{"compound": "Hf4CoAu", "space_group": "P4/mmm, #123", "method": "r2SCAN", "bulk modulus [GPa]": 137}